Calculated properties

BeGa2SiN4 [I-42m] was studied in r2SCAN, where its elastic shear modulus equals 139 GPa and its E-modulus equals 343 GPa.
the strontium silver scandium sulfide SrAgScS3 [P2_1/m, monoclinic] was studied in r²SCAN shifted to the HSE06 gap, where its theoretical absorption threshold measured from the band-gap energy equals 0.82 eV, its direct optical absorption onset E_onset at 10 μm⁻¹ equals 3.33 eV, its α_direct at λ = 589 nm equals 0.34 per μm and its ideal solar cell efficiency for a 0.5 μm thick absorber with direct absorption only equals 10.9 %.